We ran r2SCAN meta-GGA on La₂MgNi₂ in P4/mbm and found that its lattice vibrational entropy at 50 K is 39.0 J/(mol K), its lattice vibrational entropy at 100 K is 98.0 J/(mol K), its lattice vibrational entropy at 200 K is 175.0 J/(mol K), its lattice vibrational entropy at 298 K is 223.0 J/(mol K), its lattice vibrational entropy at 600 K is 309.0 J/(mol K) and its lattice vibrational entropy at 1000 K is 372.5 J/(mol K).
When BaCaTe₂ in R3̄m is calculated with GGA-PBEsol, the frequency of the lowest Γ-point optical mode (negative values denote imaginary frequencies) is 85.16 cm^-1, the average linear thermal expansion coefficient at 300 K is 15.01 10⁻⁶/K, the Grüneisen γ(300 K) is 1.452, the molar heat capacity at constant pressure and 300 K is 99.48 J/(mol K) and the absolute entropy at 298.15 K is 181.36 J/(mol K).
We ran r2SCAN meta-GGA on HfTaV2Ge2 in P4mm and found that its distance to the convex hull is 16 meV atom⁻¹, its cohesive energy is 5.81 eV atom⁻¹, its DOS at the Fermi level is 0.40 per eV per atom, its band value of the electronic specific heat coefficient is 5.64 mJ/(mol K²), its crystal density is 10.64 g cm⁻³ and its formation energy with SOC is -0.572 eV atom⁻¹.
When Mo₂CoRh in Pmmm is calculated with r2SCAN meta-GGA, the distance to the convex hull is 81 meV atom⁻¹, the cohesive energy is 5.37 eV atom⁻¹, the DOS at the Fermi level is 0.52 per eV per atom, the band value of the electronic specific heat coefficient is 4.92 mJ/(mol K²) and the crystal density is 10.62 g cm⁻³.
We ran PBEsol+DMFT on the (11-20) surface of MgCuS2 in P3m1 (5.7 Å film) and found that its coefficient of the T-linear term in the electronic heat capacity is 5.456 mJ/(mol K²).
When Be2SnSiP4 in I-4 is calculated with r2SCAN meta-GGA, the constant-volume heat capacity at 50 K is 20.8 J/(mol K), the constant-volume heat capacity at 100 K is 60.0 J/(mol K), the constant-volume heat capacity at 200 K is 123.2 J/(mol K), the constant-volume heat capacity at 298 K is 156.0 J/(mol K), the constant-volume heat capacity at 600 K is 187.2 J/(mol K) and the constant-volume heat capacity at 1000 K is 194.4 J/(mol K).
We ran r2SCAN meta-GGA on Ag₂AlSn in P4/mmm and found that its distance to the convex hull is 128 meV atom⁻¹, its cohesive energy is 3.06 eV atom⁻¹, its DOS at the Fermi level is 0.31 per eV per atom, its band value of the electronic specific heat coefficient is 2.88 mJ/(mol K²), its crystal density is 7.79 g cm⁻³ and its formation energy with SOC is 0.086 eV atom⁻¹.
When Na₈Cu₅O₁₀ in Cm is calculated with r2SCAN meta-GGA, the lattice vibrational entropy at 50 K is 39 J/(mol K), the lattice vibrational entropy at 100 K is 140 J/(mol K), the lattice vibrational entropy at 200 K is 356 J/(mol K), the lattice vibrational entropy at 298 K is 531 J/(mol K), the lattice vibrational entropy at 600 K is 890 J/(mol K) and the lattice vibrational entropy at 1000 K is 1175 J/(mol K).
We ran r2SCAN meta-GGA on Sr₂CuO₂Cl in R3̄m and found that its constant-volume heat capacity at 50 K is 42.0 J/(mol K), its constant-volume heat capacity at 100 K is 82.2 J/(mol K), its constant-volume heat capacity at 200 K is 116.4 J/(mol K), its constant-volume heat capacity at 298 K is 130.8 J/(mol K), its constant-volume heat capacity at 600 K is 144.0 J/(mol K) and its constant-volume heat capacity at 1000 K is 147.6 J/(mol K).
When melt-quenched amorphous Bi₀.₅Ti₀.₅Ox is calculated with r2SCAN+rVV10 (remark: a learned potential made the glass), the vibrational entropy at 300 K is 2.78 k_B per atom and the ZPE is 62.2 meV atom⁻¹.
When CrIr₂Pd in R3̄m is calculated with r2SCAN meta-GGA, the distance to the convex hull is 109 meV atom⁻¹, the cohesive energy is 5.57 eV atom⁻¹, the DOS at the Fermi level is 0.84 per eV per atom, the band value of the electronic specific heat coefficient is 7.92 mJ/(mol K²), the crystal density is 16.03 g cm⁻³ and the formation energy with SOC is -0.114 eV atom⁻¹.
When Fe₈Al in I4/mmm is calculated with r2SCAN meta-GGA, the distance to the convex hull is 28 meV atom⁻¹, the cohesive energy is 4.61 eV atom⁻¹, the DOS at the Fermi level is 0.62 per eV per atom, the band value of the electronic specific heat coefficient is 13.05 mJ/(mol K²) and the crystal density is 7.32 g cm⁻³.
We ran r2SCAN meta-GGA on Nb₁₄WFe in P4/mmm and found that its distance to the convex hull is 27 meV atom⁻¹, its cohesive energy is 6.40 eV atom⁻¹, its DOS at the Fermi level is 1.10 per eV per atom, its band value of the electronic specific heat coefficient is 41.3 mJ/(mol K²), its crystal density is 9.16 g cm⁻³ and its formation energy with SOC is 0.017 eV atom⁻¹.
We ran PBEsol+DMFT on RuCo4Cu4 in I4/mmm and found that its coefficient of the T-linear term in the electronic heat capacity is 114.75 mJ/(mol K²).
We ran r2SCAN meta-GGA on Na₂PtSe₂ in Cmc2₁ and found that its lattice vibrational entropy at 50 K is 25.5 J/(mol K), its lattice vibrational entropy at 100 K is 72.5 J/(mol K), its lattice vibrational entropy at 200 K is 144.0 J/(mol K), its lattice vibrational entropy at 298 K is 191.0 J/(mol K), its lattice vibrational entropy at 600 K is 276.0 J/(mol K) and its lattice vibrational entropy at 1000 K is 339.5 J/(mol K).
We ran r2SCAN meta-GGA on MgZrZnSn in Pmmm and found that its distance to the convex hull is 65 meV atom⁻¹, its cohesive energy is 3.37 eV atom⁻¹, its DOS at the Fermi level is 0.30 per eV per atom, its band value of the electronic specific heat coefficient is 2.80 mJ/(mol K²), its crystal density is 6.36 g cm⁻³ and its formation energy with SOC is -0.339 eV atom⁻¹.
When Ag₄PuF₁₀ in I4/m is calculated with r2SCAN meta-GGA, the distance to the convex hull is 21 meV atom⁻¹, the cohesive energy is 3.70 eV atom⁻¹, the DOS at the Fermi level is 0.49 per eV per atom, the band value of the electronic specific heat coefficient is 17.2 mJ/(mol K²), the crystal density is 6.81 g cm⁻³ and the formation energy with SOC is -2.137 eV atom⁻¹.
When the (0001) alpha-Co surface in P6₃/mmc (film thickness 13.9 Å) is calculated with PBEsol+DMFT, the coefficient of the T-linear term in the electronic heat capacity is 15.82 mJ/(mol K²).
We ran r2SCAN meta-GGA on SrZn₂Sn₂ in P4/nmm and found that its distance to the convex hull is 0.0 meV atom⁻¹, its cohesive energy is 2.65 eV atom⁻¹, its DOS at the Fermi level is 0.21 per eV per atom, its band value of the electronic specific heat coefficient is 2.50 mJ/(mol K²), its crystal density is 6.22 g cm⁻³ and its formation energy with SOC is -0.400 eV atom⁻¹.
We ran PET-MAD, harmonic, on a structure that the potential relaxed and DFT didn't on Ti2Se5 in P21/m and found that its MLIP ratio of the top to the bottom of the first phonon gap (1 if gapless) is 1.02, its ZPE (MLIP) is 29.9 meV atom⁻¹ and its vibrational entropy at 298 K from a machine-learning potential is 246.4 J/(mol K).
When Sr₂MgRh₂ in P4/mbm is calculated with r2SCAN meta-GGA, the distance to the convex hull is 91 meV atom⁻¹, the cohesive energy is 3.46 eV atom⁻¹, the DOS at the Fermi level is 0.30 per eV per atom, the band value of the electronic specific heat coefficient is 3.50 mJ/(mol K²) and the crystal density is 5.60 g cm⁻³.
When Pt₄Cu₄Au₅ in I4/m is calculated with r2SCAN meta-GGA, the distance to the convex hull is 57 meV atom⁻¹, the cohesive energy is 4.32 eV atom⁻¹, the DOS at the Fermi level is 0.38 per eV per atom, the band value of the electronic specific heat coefficient is 11.6 mJ/(mol K²), the crystal density is 17.15 g cm⁻³ and the formation energy with SOC is -0.060 eV atom⁻¹.
When YLu₃Co₄C₄ in I4̄2m is calculated with PBEsol+DMFT, the coefficient of the T-linear term in the electronic heat capacity is 69.34 mJ/(mol K²).
We ran r2SCAN meta-GGA on Y₇GaS₅ in Cmcm and found that its distance to the convex hull is 3 meV atom⁻¹, its cohesive energy is 5.46 eV atom⁻¹, its DOS at the Fermi level is 0.52 per eV per atom, its band value of the electronic specific heat coefficient is 16.0 mJ/(mol K²) and its crystal density is 4.80 g cm⁻³.
We ran r2SCAN meta-GGA on NiIr2 in Cm and found that its distance to the convex hull is 71 meV atom⁻¹, its cohesive energy is 6.24 eV atom⁻¹, its DOS at the Fermi level is 1.07 per eV per atom, its band value of the electronic specific heat coefficient is 7.59 mJ/(mol K²), its crystal density is 18.45 g cm⁻³ and its formation energy with SOC is 0.047 eV atom⁻¹.
When Re4FeSi3 in I4/mcm is calculated with PBEsol+DMFT, the coefficient of the T-linear term in the electronic heat capacity is 25.768 mJ/(mol K²).
When In in I4₁/acd is calculated with r2SCAN meta-GGA, the cohesive energy is 2.37 eV atom⁻¹, the DOS at the Fermi level is 0.45 per eV per atom, the band value of the electronic specific heat coefficient is 1.05 mJ/(mol K²) and the crystal density is 6.99 g cm⁻³. In experiments on In (A6, I4/mmm), the density is 7.31 g/cm³ (298 K). In experiments on In (body-centered tetragonal, I4/mmm), the Sommerfeld coefficient is 1.69 mJ/(mol K²). In experiments on In (tetragonal, I4/mmm), the cohesive energy is 2.52 eV per atom.
When AlB2-type MgB₂ is calculated with r2SCAN with the coupling to phonons, the γ (r2SCAN, with SOC correction if any) is 2.56 mJ/(mol K²). Experiment gives it a Sommerfeld coefficient of 2.601 mJ/(mol K²) (normal state, from fields 0-9 T, specific heat).
When CaW₂O₆ in C2/m is calculated with r2SCAN+U, the lattice vibrational entropy at 50 K is 16.2 J/(mol K), the lattice vibrational entropy at 100 K is 49.5 J/(mol K), the lattice vibrational entropy at 200 K is 119.7 J/(mol K), the lattice vibrational entropy at 298 K is 180.0 J/(mol K), the lattice vibrational entropy at 600 K is 313.2 J/(mol K) and the lattice vibrational entropy at 1000 K is 422.1 J/(mol K).
When PdF₅ in C2/c is calculated with r2SCAN+rVV10, the constant-volume heat capacity at 50 K is 26.4 J/(mol K), the constant-volume heat capacity at 100 K is 58.8 J/(mol K), the constant-volume heat capacity at 200 K is 99.0 J/(mol K), the constant-volume heat capacity at 298 K is 119.4 J/(mol K), the constant-volume heat capacity at 600 K is 140.4 J/(mol K) and the constant-volume heat capacity at 1000 K is 146.4 J/(mol K).
When In₇AlAs₈ in F4̄3m is calculated with r2SCAN+rVV10, harmonic, the upper limit of the phonon spectrum calculated with vdW-corrected r²SCAN is 331 cm^-1, the S_vib(298 K, r2SCAN+vdW) is 590 J/(mol K), the most negative phonon frequency with r2SCAN+rVV10 (imaginary shown as negative, 0 if no mode is imaginary) is 0 cm^-1, the r2SCAN rms vibrational amplitude of In per Cartesian direction at 0 K is 0.0418 Å, the mean force constant of In (r2SCAN) is 135 N/m and the RMS displacement of In along one axis at 298 K (r2SCAN+rVV10) is 0.1117 Å.
When CaAuBi in P6₃mc is calculated with r2SCAN+rVV10, the distance to the convex hull is 38 meV atom⁻¹, the cohesive energy is 3.61 eV atom⁻¹, the DOS at the Fermi level is 0.05 per eV per atom, the band value of the electronic specific heat coefficient is 0.33 mJ/(mol K²), the crystal density is 9.62 g cm⁻³ and the formation energy with SOC is -0.737 eV atom⁻¹.